Computed values

1. monoclinic Ba4PNI2 (space group P2/m): r2SCAN+rVV10 mean electron mass 0.52 m_e
2. monoclinic InGaB4N6 (space group Cm): r2SCAN mean electron mass 0.44 m_e
3. monoclinic Li4InTaO6 (space group C2): r2SCAN mean electron mass 1.00 m_e
4. monoclinic C2N4O4S3 (space group C2/c), biaxially strained by -2% in the (001) plane: rVV10 mean electron mass 2.60 m_e
5. monoclinic Cs4BeH6 (space group Cm): r2SCAN+rVV10 mean electron mass 1.40 m_e
6. triclinic HgGaAlSe3Te (space group P1): PBEsol mean electron mass 0.13 m_e
7. C10H8BCl2N2 (space group P-1): r2SCAN+rVV10 mean electron mass 3.30 m_e
8. cubic Na6BaBr8 (space group Fm-3m): r2SCAN+rVV10 mean electron mass 0.34 m_e
9. K4Na3LiS2Se2 (space group Fmm2): r2SCAN+SOC mean electron mass 0.30 m_e
10. tetragonal MgAs2O6 (space group P-42_1m): HLE17 mean electron mass 0.25 m_e
11. orthorhombic NaCaClBr2 (space group Cmcm): r2SCAN+D3(BJ) (remark: doubtful) mean electron mass 0.37 m_e
12. BiSb3In4O12 (space group Pm): HSE06 mean electron mass 0.66 m_e
13. orthorhombic TlNpF5 (space group Immm): r2SCAN mean electron mass 6.30 m_e
14. rhombohedral Ba3MgO4 (space group R-3c): LDA mean electron mass 0.51 m_e
15. hexagonal Li2NbVS4 (space group P-6m2): HSE06 mean electron mass 0.53 m_e
16. orthorhombic NpTeCl (space group Pmmn): r2SCAN+rVV10 mean electron mass 4.10 m_e
17. tetragonal AgNi2F6 (space group P4_2/mnm): r2SCAN+U mean electron mass 2.10 m_e
18. rhombohedral Cs4BaF6 (space group R-3c): r2SCAN mean electron mass 0.51 m_e
19. rhombohedral ordered W0.5Mo0.5F3 (space group R-3): r2SCAN+U mean electron mass 1.50 m_e
20. Mg2Zn4S3Te3 (space group P3m1): SG4 mean electron mass 0.15 m_e
21. hexagonal BaGaAsO (space group P6_3mc): r2SCAN mean electron mass 0.12 m_e
22. ScSbSe3, nanosheet: PBEsol mean electron mass 0.19 m_e
23. monoclinic BaSrH3I (space group C2/m): optB88-vdW mean electron mass 0.72 m_e
24. monoclinic K3Ho2TmSe6 (space group C2/m): r2SCAN+rVV10 mean electron mass 0.51 m_e